Simulation summary

Task: estimate the DFT (LDA) result for InGaTe2 (Cm).
Answer: unit cell volume (8 atoms) 222.2 Å³